## Sn$_{2}$Al$_{2}$Ca$_{2}$O$_{9}$ (space group Pbcn), point defect Ga$_\text{Sn}$
r2SCAN with HSE06 band edges results
number of unpaired electrons (q = +2): 1
number of unpaired electrons (q = +1): 0.00
number of unpaired electrons (q = 0): 1
number of unpaired electrons (q = -1): 0.00